Task: estimate the DFT (r2SCAN) result for K3AuC4N4 (space group R3c).
Answer: formation energy from the elements -0.26 eV per atom

Task: estimate the DFT (r2SCAN) result for LaYS3 (space group Pnma).
Answer: average on-site force constant of La 127 N/m, average on-site force constant of Y 119 N/m and average on-site force constant of S 99 N/m

Q: What does DFT (r2SCAN) give for MgNiIr4Ga2 (space group P4/mmm)?
A: The calculated band gap is 0.00 eV.

Task: estimate the DFT (r2SCAN) result for AgInHfS4 (space group Imma).
Answer: Fröhlich polaron constant α of conduction electrons 1.10, electron-polaron binding energy Eb 33 meV, electron effective mass including polaronic renormalisation 0.44 m_e, Fröhlich α (holes) 1.41, stabilisation energy of the hole polaron 41 meV and ⟨ħω_LO⟩ 29 meV

Q: What does DFT (r2SCAN) give for Pd5PbBi (space group I4/mmm)?
A: The G is 27 GPa and the E is 76 GPa.

Task: estimate the DFT (r2SCAN) result for Y3Pt (space group Pnma).
Answer: largest atomic magnetic moment 0.06 Bohr magnetons, net magnetization 0.06 T, abs((N_↑ − N_↓)/(N_↑ + N_↓)) at EF 15 % and E(lowest non-FM order) − E(FM) 8.1 meV per magnetic atom

Task: estimate the DFT (r2SCAN) result for Sc2Pd3Ga (space group P-3m1).
Answer: mean Bader basin volume V_Bader of Sc 10.3 Å³, mean Bader basin volume V_Bader of Pd 21.3 Å³ and mean Bader basin volume V_Bader of Ga 15.1 Å³

Task: estimate the r2SCAN+U result for Gd2W2O7 (space group I41/a).
Answer: average electron effective mass 1.70 m_e

Task: estimate the DFT (r2SCAN) result for Sr2Pb2YCu3O8 (space group Pmna).
Answer: calculated direct band gap 0.76 eV and calculated fundamental gap including spin–orbit effects 0.46 eV

Task: estimate the DFT (r2SCAN) result for Zr3Cu3Zn8 (space group Immm).
Answer: real part of the dielectric function at 633 nm -3.3 and imaginary dielectric function ε2(633 nm) 16

Task: estimate the PET-OMAD-S (machine-learned potential) result for TaV2W2Mo (space group Amm2).
Answer: formation energy from the elements -0.07 eV per atom

Task: estimate the hybrid DFT (HSE06) result for KLiPtBr6 (space group P312).
Answer: calculated direct band gap 2.76 eV, calculated fundamental gap including spin–orbit effects 2.58 eV and calculated Eg^dir (with SOC) 2.65 eV

Task: estimate the DFT (r2SCAN) result for Y2ScZrO (space group P4/mmm).
Answer: mean Bader basin volume V_Bader of Y 21.0 Å³, mean Bader basin volume V_Bader of Sc 19.7 Å³, mean Bader basin volume V_Bader of Zr 33.9 Å³ and mean Bader basin volume V_Bader of O 12.3 Å³

Task: estimate the DFT (r2SCAN) result for La4Pt2In (space group Pbam).
Answer: formation energy from the elements -0.86 eV per atom

Task: estimate the DFT (r2SCAN) result for Ti3Re (space group Fm-3m).
Answer: theoretical density 8.57 g cm⁻³, energy above the convex hull of competing phases 39 meV per atom, atomisation energy per atom 5.63 eV per atom and density of states at the Fermi energy 1.07 per eV per atom

Q: What does DFT (r2SCAN) give for BaSi6ON8 (space group Imm2) (600 K)?
A: The third-order force as a percentage of the second-order force for classical thermal displacements is 16, the percent 4-phonon contribution to τ⁻¹ of heat-carrying phonons is 15 and the percentage contribution of tunneling to thermal conductivity is 9.

Q: What does DFT (r2SCAN) give for YNi3AlB (space group P6/mmm)?
A: The 11 component of the elastic stiffness tensor in Voigt notation is 232 GPa, the 12 component of the elastic stiffness tensor in Voigt notation is 123 GPa, the 13 component of the elastic stiffness tensor in Voigt notation is 96.7 GPa, the 33 component of the elastic stiffness tensor in Voigt notation is 315 GPa and the 44 component of the elastic stiffness tensor in Voigt notation is 81.5 GPa.

Q: What does DFT (r2SCAN) give for CaAu9Bi2 (space group P63/mmc)?
A: The absorptive part of the interband relative permittivity at 0.5 eV is 91, the absorptive part of the interband relative permittivity at 0.75 eV is 70, the absorptive part of the interband relative permittivity at 1 eV is 42, the absorptive part of the interband relative permittivity at 1.25 eV is 30, the absorptive part of the interband relative permittivity at 1.5 eV is 25 and the absorptive part of the interband relative permittivity at 2 eV is 20.

Task: estimate the vdW-DF3-opt1 result for Y substituting for Pd (site 2 of 2) in D022 TaPd3 (space group I4/mmm) (1 in 27).
Answer: DOS near EF (about ±0.4 eV) 0.536 states/eV per atom

Experimentally, MgS (B1, Fm-3m) has a refractive index of 2.271 (at 589 nm). Experimentally, MgS (rock salt, Fm-3m) has an electronic permittivity of 5.1.
Task: estimate the DFT (r2SCAN) result for MgS (space group P6_3mc).
Answer: lowest zone-center optical phonon frequency (negative if imaginary) 18.54 1/cm, average high-frequency dielectric constant 3.761, isotropically averaged refractive index n(λ → ∞) 1.939 and birefringence (ne − no) 0.002

Q: What does r2SCAN+rVV10 give for Ce4RuAt5 (space group C2/m)?
A: The magnetic moment per atom is 0.00 μB/atom.

Task: estimate the PET-OMat-S+D3(BJ) (machine-learned potential) result for N (space group P6_3/mmc) (-1% (0001) biaxial strain).
Answer: V/N 21.6 Å^3/atom

Q: What does DFT (r2SCAN) give for GaTiVO6 (space group P4_2nm)?
A: The gallium 4s occupation number per atom is 0.4, the gallium 4s band centre (filled states only, valence band top at zero) is -6.48 eV, the gallium 4p occupation number per atom is 0.7, the gallium 4p band centre (filled states only, valence band top at zero) is -4.54 eV, the titanium 3d occupation number per atom is 1.9 and the titanium 3d band centre (filled states only, valence band top at zero) is -3.68 eV.

Q: What does r2SCAN+U give for Sr3Nb2MoO9 (space group P-3m1) (remark: has imaginary modes)?
A: The lowest phonon frequency ω_min (imaginary shown as negative) is -132 1/cm.